Zn₄SSe₃ (Amm2, orthorhombic) by GGA-PBEsol => volume of the unit cell 345.4 Å³, number of formula units Z 2
Ba₇P₃N (Cmcm, orthorhombic) by r2SCAN+rVV10 => unit cell volume (Z = 4) 1517 Å³
LiFeF₄ (I4₁/amd, tetragonal) by PBE+U (remark: not the ground state) => conventional cell volume 277.5 Å³, number of atoms in the cell 24
TiSi₃O₈ (P3m1, trigonal) by MACE-MPA-0+D3(BJ) (machine-learned potential) => cell volume (Z = 1) 225.9 Å³, volume per atom 18.83 Å³
CoSc₂O (R-3m, rhombohedral) by r2SCAN+rVV10 => cell volume V (hexagonal axes, 12 atoms) 161.1 Å³
FeCo₂B (Pnma, orthorhombic) by r²SCAN => unit cell volume 152.2 Å³, number of atoms in the cell 16
Ti2Sn3TaSe3S3 (P63) by r2SCAN+rVV10 => unit cell volume 534.2 Å³, number of formula units Z 2, volume per atom 22.26 Å³
Pb₄MnTe₅ (P-3m1, trigonal) by r²SCAN => cell volume V 657.4 Å³, number of atoms in the cell 20
Sr₂ScNbO₆ (Pmm2, orthorhombic) by GGA-PBEsol => volume of the unit cell (10 atoms) 132.4 Å³, volume per atom 13.24 Å³
GeSiO4 (P21/c) by PET-OMat-S (machine-learned potential) => cell volume (12 atoms) 99.01 Å³
Au₄Zn (R-3m, rhombohedral) by r2SCAN+D4 => unit-cell volume (hexagonal axes, Z = 3) 250.6 Å³
In₃GeBi (P2₁/m, monoclinic) by MACE-MPA-0 (machine-learned potential) => unit cell volume 271.0 Å³, number of atoms in the cell 10, volume per atom 27.10 Å³
LaAu₂Si₂ (I4/mmm, tetragonal) by GGA-PBEsol => unit cell volume (10 atoms) 190.6 Å³
ordered Zr₀.₅Ti₀.₅Si (Pmn2₁, orthorhombic) by GGA-PBE => unit cell volume (8 atoms) 130.9 Å³
NaBiO₂ (P4mm, tetragonal) by MACE-MPA-0 (machine-learned potential) => volume of the conventional unit cell (4 atoms) 66.53 Å³, volume per atom 16.63 Å³
Sc₂Ni₂In (P4/mbm, tetragonal) by PET-MAD-S 1.6 (machine-learned potential) => cell volume (Z = 2) 168.7 Å³
PtMoTe₄ (P-6m2, hexagonal) by rVV10 => unit-cell volume 162.0 Å³, number of formula units Z 1
Mg₂Pd₃As (R-3m, rhombohedral) by HSE => unit-cell volume (hexagonal axes, 18 atoms) 300.2 Å³, volume per atom 16.68 Å³
Ba₂Ga₃Ge (Pmm2, orthorhombic) by r2SCAN+rVV10 => unit-cell volume 501.5 Å³, number of formula units Z 3
cubic Na₂WO₄ by r²SCAN => cell volume 750.8 Å³, number of atoms in the cell 56
ThB₆ (Pm-3m, cubic) by r²SCAN => unit-cell volume 69.30 Å³, number of atoms in the cell 7
RbMnPaSe3 (Cmcm) by r2SCAN+rVV10 => volume of the unit cell 682.6 Å³, number of formula units Z 4, volume per atom 28.44 Å³
Rb2V3O8 (P4bm) by r²SCAN => cell volume 443.3 Å³, number of atoms in the cell 26
Ga₄BAs₅ (I-4, tetragonal) by r²SCAN => unit-cell volume 412.2 Å³, number of atoms in the cell 20
Ca₅N₂Se₂ (C2/m, monoclinic) by r²SCAN => cell volume V (Z = 2) 392.8 Å³
Co₂NiAl (P4/mmm, tetragonal) by BEEF-vdW => unit cell volume 46.17 Å³, number of atoms in the cell 4
Y₅Bi₃O₁₂ (I2₁3, cubic) by r²SCAN => cell volume (Z = 4) 1258 Å³, volume per atom 15.72 Å³
SrCaMnTiO6 (P21) by r2SCAN+U => unit cell volume 222.2 Å³, number of formula units Z 2, volume per atom 11.11 Å³
CoCuAl (F-43m, cubic) by GGA-PBEsol => volume of the unit cell (Z = 4) 162.6 Å³
CsAsF₄ (C2, monoclinic) by SevenNet-l3i5 (machine-learned potential) => unit cell volume (12 atoms) 270.2 Å³, volume per atom 22.51 Å³
WReO₆ (Fm-3m, cubic) by GGA-PBE => cell volume 439.0 Å³, number of formula units Z 4, volume per atom 13.72 Å³
ordered W₀.₅Mo₀.₅Si₂ (P4/mmm, tetragonal) by SevenNet-l3i5 (machine-learned potential) => unit cell volume 81.86 Å³, number of atoms in the cell 6, volume per atom 13.64 Å³